First-principles data

PET-OMat-S (machine-learned potential) run on Al3 Cu1 Ru2 (space group P4/mmm) finished: volume of the unit cell = 81.05 Å³, number of formula units Z = 1
DFT-PBEsol run on Tc1 Ti1 (space group Pm3̄m) finished: volume of the unit cell (2 atoms) = 28.88 Å³
DFT-r2SCAN run on Ba2Cu3AmO6 (space group P4/mmm) finished: volume of the unit cell (Z = 1) = 179.3 Å³
DFT-PBEsol run on Al1 Fe2 Ge1 (space group I4/mmm) finished: volume of the unit cell = 364.5 Å³, number of atoms in the cell = 32